Calculated properties

* HfNiPb5 [P4/mmm]: PBE volume of the conventional unit cell 182.8 Å³, number of atoms in the cell 7
* YAu2 [I4/mmm]: r2SCAN0 cell volume V (Z = 2) 124.1 Å³, volume per atom 20.69 Å³
* Sr3VSb3 [P-1]: r2SCAN volume of the unit cell (Z = 6) 1386 Å³
* LaCuSeTe [R-3m]: r2SCANh cell volume (hexagonal axes) 661.3 Å³, number of formula units Z 6
* BaPbNiF6 [P3]: r2SCAN+U volume of the unit cell (9 atoms) 129.2 Å³
* ZrTi2N3 [Immm]: r2SCAN cell volume V (Z = 2) 125.5 Å³, volume per atom 10.46 Å³
* InGa5PAs5 [P3m1]: PBEsol unit cell volume (Z = 1) 277.9 Å³, volume per atom 23.16 Å³
* HfZr3O8 [C2/m]: r2SCAN cell volume V 261.8 Å³, number of formula units Z 2
* K4Cu3O6 [C2/m]: r2SCAN volume of the unit cell 442.0 Å³, number of atoms in the cell 26
* In3N2Sb [P31m]: PBEsol volume of the conventional unit cell (12 atoms) 247.9 Å³, volume per atom 20.66 Å³
* Sc3ZrN3 [Cm]: r2SCAN conventional cell volume (Z = 2) 187.9 Å³
* PbCd3Se2S2 [Cm]: PBEsol conventional cell volume (16 atoms) 432.4 Å³, volume per atom 27.03 Å³
* LaRu3Si2 [P6/mmm]: PBEsol cell volume (6 atoms) 97.97 Å³
* Zr2Ir2GeTe [P-4m2]: PBEsol conventional cell volume 119.3 Å³, number of formula units Z 1, volume per atom 19.88 Å³
* Y4SnN3 [P6_3/mmc]: r2SCAN unit cell volume (Z = 2) 282.6 Å³, volume per atom 17.66 Å³
* Ni2FeGe [P2_1/m]: r2SCAN cell volume V (8 atoms) 92.16 Å³